DFT results

formula; symmetry; functional; formation energy [eV/atom]
LiTiAl6; P4/mmm; r2SCAN meta-GGA; -0.28